Formula & Symmetry & System & Functional & Remark & Result \\
\hline
Cd$_{4}$SSe$_{2}$Te & I$\bar{4}$2m, tetragonal & - & LDA & - & CBM effective mass 0.05 m_0 \\
Ba5Ga4Se10 & Fmm2 & - & r²SCAN+rVV10 & - & mean Ba Bader volume 27.0 Å3; mean Ga Bader volume 15.1 Å3; mean Se Bader volume 34.2 Å3 \\
PrIr2Si2 & I4/mmm & (103) surface & r²SCAN & - & surface energy γ 1.70 J/m² \\
NbCrRuZn & F$\bar{4}$3m, cubic & - & r²SCAN & - & CIELAB lightness L* 77; a* 4; CIELAB yellow-blue coordinate b* -1; chroma (C*$_{ab}$) 5 \\
La$_{2}$Pd$_{2}$GeAs & P$\bar{6}$m2, hexagonal & - & r²SCAN & - & elastic tensor component C$_{11}$ 161 GPa; elastic tensor component C$_{12}$ 103 GPa; elastic tensor component C$_{13}$ 61.5 GPa; elastic tensor component C$_{33}$ 113 GPa; elastic tensor component C$_{44}$ 34.9 GPa \\
SrCd$_{6}$ZnAg$_{3}$ & Amm2, orthorhombic & - & LDA & - & calculated band gap 0.00 eV \\
SnTe$_{3}$O$_{8}$ & Ia$\bar{3}$, cubic & Fe$_\text{Sn}$ & HSE & further charges may be stable & (+/−) thermodynamic transition level above the valence band edge 0.63 eV; (+/−) thermodynamic transition level below the conduction band edge 4.02 eV; (−/2−) thermodynamic transition level above the valence band edge 3.57 eV; (−/2−) thermodynamic transition level below the conduction band edge 1.09 eV \\
MoCr4 & I4/m & - & r²SCAN & - & occupation n_4d per Mo atom 5.3; centroid of the occupied Mo 4d PDOS (E$_{F}$ = 0) -2.86 eV; occupation n_3d per Cr atom 5.0; centroid of the occupied Cr 3d PDOS (E$_{F}$ = 0) -2.47 eV \\
RbSrHgCl$_{5}$ & C2/c, monoclinic & - & r²SCAN+rVV10 & - & E above hull 85 meV/atom; crystal binding energy relative to isolated atoms 3.20 eV per atom; density 3.48 g/cm^3; formation energy with SOC -1.934 eV per atom \\
BiSbS$_{3}$ & Pnma, orthorhombic & - & r²SCAN shifted to the HSE06 gap with spin–orbit coupling & - & calculated excess of the optical onset over the energy gap 0.12 eV; optical absorption edge at 10 μm⁻¹ (direct transitions only) 2.01 eV; absorption coefficient at 589 nm from direct transitions 13 per μm; limiting efficiency of a 0.5-micrometre-thick solar cell based on the direct absorption spectrum 29.1 % \\
Ni$_{8}$GaAs$_{2}$ & C2/m, monoclinic & - & r²SCAN & - & 450 nm reflectance 49 %; 550 nm reflectance 57 %; 633 nm reflectance 59 %; 650 nm reflectance 59 % \\
BeTiN2 & Pna21 & - & r²SCAN & - & calculated band gap 2.70 eV \\
AuInGa$_{2}$As$_{2}$Te$_{2}$ & P$\bar{4}$m2, tetragonal & - & r²SCAN & - & rigidity modulus 25 GPa; Young modulus 66 GPa \\
BaWF$_{6}$ & R$\bar{3}$m, rhombohedral & - & r²SCAN & doubtful: a missing or small moment may come from starting with too little spin, or none & density 6.075 g/cm^3; lattice parameter a 7.731 Å; cell parameter along the c axis 6.894 Å \\
MgHgSe2 & P3m1 & - & r²SCAN+rVV10 & - & E above hull 38 meV/atom; crystal binding energy relative to isolated atoms 2.82 eV per atom; density 5.78 g/cm^3; formation energy with SOC -0.832 eV per atom \\
NiTeO$_{4}$ & P2$_{1}$/c, monoclinic & at 300 K & r²SCAN+U & - & κ$_{L}$ along a in a single 100 nm grain 9.2 W/m·K; lattice contribution to the thermal conductivity along b within one grain of size 100 nm 11 W/m·K; lattice thermal conductivity κ$_{L}$ of an individual 100 nm crystallite along the c axis 14 W/m·K \\